CoAg3Cu2 (C2/m, No. 12) by PBEsol+DMFT => electronic heat capacity coefficient γ 86.76 mJ/(mol K²)
LaCo (P63/mmc), -1% biaxial strain in the (0001) plane by PBEsol+DMFT => electronic heat capacity coefficient γ 16.474 mJ/(mol K²)
Mn3CoP4 (Pm) by PBEsol+DMFT => electronic heat capacity coefficient γ 22.784 mJ/(mol K²)
CrV2CN2 (Fmmm, No. 69) by PBEsol+DMFT => electronic heat capacity coefficient γ 20.274 mJ/(mol K²)
Ni3Cu2Al (C2/m, No. 12) by PBEsol+DMFT => electronic heat capacity coefficient γ 9.366 mJ/(mol K²)
NbTe2 (Fmm2, No. 42) by PBEsol+DMFT => electronic heat capacity coefficient γ 9.027 mJ/(mol K²) [measured: NbTe2 (C2/m): Sommerfeld coefficient 3 mJ/(mol K²)]
Ta3Cr2 (I4/mmm) by PBEsol+DMFT => electronic heat capacity coefficient γ 16.635 mJ/(mol K²)
W2NbS5Te (P3m1, No. 156) by PBEsol+DMFT => electronic heat capacity coefficient γ 7.119 mJ/(mol K²)